Computed values

According to DFT (r2SCAN), CaPdAs2 (Cmcm) has a volume of the unit cell of 337.8 Å³, a number of atoms in the cell of 16 and a volume per atom of 21.11 Å³.
At the HSE03 level, tungsten molybdenum carbide (WMoC$_2$) (P-6) shows a unit cell volume of 130.8 Å³ and a number of atoms in the cell of 12.
At the PBEsol+D3 level, InSnSb (F-43m) shows a volume of the unit cell (Z = 4) of 348.7 Å³.
According to r²SCAN+rVV10, Pb4HfSn3O12 (R3) has a unit cell volume (hexagonal axes) of 984.6 Å³ and a number of formula units Z of 3.